Compound; Symmetry; System; Method; Remark; Result
thortveitite (Sc2Si2O7); -; lead-for-scandium substitution (Pb_Sc), doped with 16.7% lead; DD-RSH-CAM; -; "calculated largest Eg near the Fermi energy 4.159 eV; calculated energy of the lowest unoccupied state relative to the highest occupied state 2.601 eV; total spin moment ms of the cell 1 μB; maximum local spin moment 0.347 μB"
WAlO4; C2/m; -; DD-RSH-CAM; -; "calculated largest Eg near the Fermi energy 3.052 eV; calculated energy of the lowest unoccupied state relative to the highest occupied state 3.052 eV"
La2SeF2Cl2; R-3m; neutral lanthanum vacancy (V_La), 28-site supercell; DD-PBE0; doubtful: the cell, or its vacuum, may be too small for this result; "calculated largest Eg near the Fermi energy 1.834 eV; calculated energy of the lowest unoccupied state relative to the highest occupied state 1.834 eV; total spin moment ms of the cell 1 μB; maximum local spin moment 0.728 μB"
LuCd8S9; R3m; far configuration; r²SCAN+D4; -; "calculated largest Eg near the Fermi energy 1.845 eV; calculated energy of the lowest unoccupied state relative to the highest occupied state 0.000 eV"
LaAuS2; Pnnm; Te substituting for S, 1 in 16; WC; -; "calculated largest Eg near the Fermi energy 1.198 eV; calculated energy of the lowest unoccupied state relative to the highest occupied state 1.198 eV"
CsPb2F5; I4/mmm; -; hybrid DFT (HSE06); -; "calculated largest Eg near the Fermi energy 4.925 eV; calculated energy of the lowest unoccupied state relative to the highest occupied state 4.925 eV"
Tl2SnF2Cl4; C2/m; indium-for-thallium substitution (In_Tl), site fraction 1/8; PBEsol0; -; "calculated largest Eg near the Fermi energy 4.139 eV; calculated energy of the lowest unoccupied state relative to the highest occupied state 4.139 eV"
pyrite-type PtN2; -; germanium-for-nitrogen substitution (Ge_N), site fraction 1/16; DD-r²SCANH; doubtful; "calculated largest Eg near the Fermi energy 0.565 eV; total spin moment ms of the cell 0.250 μB; maximum local spin moment 0.015 μB"
chalcopyrite ZnSiN2; -; lithium-for-zinc substitution (Li_Zn), site fraction 1/8; DFT (PBEsol); -; "calculated largest Eg near the Fermi energy 3.242 eV; calculated energy of the lowest unoccupied state relative to the highest occupied state 0.000 eV"
laurionite-type BaHOCl; -; neutral oxygen vacancy (V_O), 32-site supercell; GW (G0W0@HSE06); -; "calculated largest Eg near the Fermi energy 7.150 eV; calculated energy of the lowest unoccupied state relative to the highest occupied state 7.150 eV"
CoB2SnO6; R-3; fluorine-for-oxygen substitution (F_O), site fraction 1/18; DFT (PBEsol); doubtful; calculated largest Eg near the Fermi energy 0.559 eV
AgC2O2; P21/c; phosphorus-for-carbon substitution (P_C) (site 2 of 2), doped with 6.25% phosphorus; DFT (LDA); -; "calculated largest Eg near the Fermi energy 0.730 eV; calculated energy of the lowest unoccupied state relative to the highest occupied state 0.244 eV"